- PaSc$_2$Co$_2$ (Immm): DFT-r2SCAN interband imaginary permittivity ε″ at 3 eV 19, interband imaginary permittivity ε″ at 5 eV 10
- amorphous Si4O5N2, Ti on Si's site: DFT-HSE06 (remark: this method missed its lab check in oxides; a learned potential made the glass; HSE06 spreads holes too much in silica) SD of vertical charge transition level from E$_{VBM}$ across defect sites (q: 0 → -1) 0.56 eV, SD of vertical charge transition level from E$_{VBM}$ across defect sites (q: -1 → 0) 0.73 eV, SD of vertical charge transition level from E$_{VBM}$ across defect sites (q: -2 → -1) 1.13 eV
- AlGeSe$_3$ (P$\bar{3}$1m): r2SCAN+D4 mass density 4.73 g/cc, E$_{hull}$ (compound itself excluded from the hull) 12 meV/atom
- scheelite-type sodium perrhenate, 300 K: DFT-r2SCAN median mean free path (MFP) of heat-conducting phonons 3.7 nm, κ-weighted median phonon speed 1.5 km/s
- titania (Fd$\bar{3}$m): CHGNet 0.3.0 (machine-learned potential) min. optical phonon freq. at Γ (imag. as negative) -85.30 1/cm
- CsNaSeF6 (P312): DFT-PBEsol min. optical phonon freq. at Γ (imag. as negative) 48.40 1/cm, relative permittivity ε$_r$ (electronic contribution, averaged over directions) 2.145, isotropically averaged refractive index n(λ → ∞) 1.464, double refraction (n$_e$ − n$_o$) -0.003
- RbGdHgS3 (Cmcm): r2SCAN+rVV10 band center ε_5d − E$_{VBM}$ of occupied Hg states -6.51 eV, S 3p orbital occupancy per atom 4.9, band center ε_3p − E$_{VBM}$ of occupied S states -1.62 eV
- Sc3CdN (Pm-3m), (210) surface: DFT-r2SCAN surface energy γ 1.86 J m-2
- SnP$_4$O$_{11}$ (Cmce), (110) surface, O (out of PO$_2$) termination above PO (out of PO$_2$) and PO$_2$: DFT-r2SCAN surface energy γ 0.45 J m-2
- Si(111) [Fd$\bar{3}$m] on top of InSe(0001) [R3m]: r2SCAN+rVV10 with HSE06 band edges E$_v$(Si) - E$_v$(InSe) -0.56 eV, E$_c$(Si) - E$_c$(InSe) -0.57 eV
- Tl$_3$LaEr$_2$Te$_6$ (C2/m): r2SCAN+rVV10 shifted to the HSE06 gap (remark: 4f levels left out) calculated excess of the optical onset over the energy gap 1.26 eV, absorption threshold for vertical transitions at α = 10 μm⁻¹ 2.87 eV, linear absorption coefficient (direct transitions, 589 nm) 0.050 per μm, ideal solar cell efficiency for a 0.5 μm thick absorber with direct absorption only 6.2 %
- LaAu$_3$Si$_2$ (P6/mmm), (20$\bar{2}$1) surface: DFT-r2SCAN (remark: perhaps lowered by a distortion) surface energy γ 0.73 J m-2